Simulation summary

r2SCAN run on PtCu2 [P21/m] finished: unit-cell volume = 77.82 Å³, number of formula units Z = 2
PBEsol run on Ba2Si3Ge [Imm2] finished: unit-cell volume = 305.4 Å³, number of formula units Z = 2
HSE06 run on Sn2Ca4SeO7 [Pm] finished: unit-cell volume (14 atoms) = 204.1 Å³
r2SCAN run on ScCo2Si2 [I4/mmm] finished: unit-cell volume = 133.9 Å³, number of formula units Z = 2, volume per atom = 13.39 Å³
HSE06+D3 run on Zr4N4At3I [Fmm2] finished: unit-cell volume (Z = 4) = 1215 Å³
HSE06 run on Ga5P2As2Sb [R3m] finished: unit-cell volume (hexagonal axes) = 690.6 Å³, number of formula units Z = 3
r²SCAN+rVV10 run on TlBiF8 [P-1] finished: unit-cell volume = 138.0 Å³, number of atoms in the cell = 10
r²SCAN+rVV10 run on Ga3Ti2Zr3 [P6_3/mcm] finished: unit-cell volume = 296.2 Å³, number of atoms in the cell = 16
r2SCAN run on In2O [P-3m1] finished: unit-cell volume (Z = 1) = 61.38 Å³
PBEsol run on ZnBe2Hg2MgS6 [Cm] finished: unit-cell volume (24 atoms) = 469.4 Å³
r2SCAN run on In7Si [P2_1/m] finished: unit-cell volume (80 atoms) = 2083 Å³
SevenNet-0 (machine-learned potential) run on δ′-NbN [P63/mmc] finished: unit-cell volume = 43.81 Å³, number of formula units Z = 2
r2SCAN run on AlInCu2Pd2Zr2 [P-4m2] finished: unit-cell volume = 131.7 Å³, number of atoms in the cell = 8
r²SCAN+rVV10 run on Co7Ti [Fm-3m] (remark: doubtful) finished: unit-cell volume = 358.3 Å³, number of atoms in the cell = 32
r²SCAN+rVV10 run on Cu2ThSi2 [I4/mmm] finished: unit-cell volume (Z = 2) = 163.8 Å³
MACE-MPA-0 (machine-learned potential) run on Mo13Ta3 [Pm-3m] finished: unit-cell volume (Z = 1) = 257.9 Å³
r2SCAN run on Ag finished: unit-cell volume (4 atoms) = 69.24 Å³, volume per atom = 17.31 Å³
PBEsol run on Ruddlesden-Popper ZrSr2O4 [I4/mmm] finished: unit-cell volume (14 atoms) = 214.0 Å³, volume per atom = 15.28 Å³
LDA run on MgSr2H6 [P-3m1] finished: unit-cell volume = 102.5 Å³, number of atoms in the cell = 9
PBEsol run on cubic ZrPbO3 [Pm-3m] finished: unit-cell volume = 70.98 Å³, number of atoms in the cell = 5
r²SCAN+rVV10 run on URbO3I [P2_1/m] finished: unit-cell volume (Z = 2) = 278.9 Å³
r2SCAN run on BAsO3 [R3] finished: unit-cell volume (hexagonal axes, Z = 9) = 1432 Å³
PBEsol run on RuAgZnSn [F-43m] finished: unit-cell volume (16 atoms) = 255.4 Å³, volume per atom = 15.96 Å³
GFN1-xTB (tight binding) run on Nb2SSe3 [P3m1] finished: unit-cell volume = 103.2 Å³, number of formula units Z = 1
r²SCAN+rVV10 run on IrPSe [Pca2_1] finished: unit-cell volume = 197.0 Å³, number of formula units Z = 4
r²SCAN+U run on A-site-ordered perovskite Fe4Cu3TmO12 [Im-3] finished: unit-cell volume = 396.8 Å³, number of formula units Z = 2
PBEsol run on HfGe2SiO8 [Pm] finished: unit-cell volume (12 atoms) = 117.0 Å³
PET-OMAD-S (machine-learned potential) run on Al2GaZr [I4/mmm] finished: unit-cell volume (Z = 2) = 137.7 Å³, volume per atom = 17.21 Å³
r2SCAN run on Ag8SrSe6 [R-3] finished: unit-cell volume (hexagonal axes, Z = 3) = 1008 Å³
r2SCAN run on Ag2NiSnS4 [Fmm2] finished: unit-cell volume (32 atoms) = 714.5 Å³
r2SCAN run on BaPuB2O6 [R-3] finished: unit-cell volume (hexagonal axes, Z = 3) = 429.9 Å³
PBEsol run on Ni6CoFe [P4/mmm] finished: unit-cell volume (8 atoms) = 84.04 Å³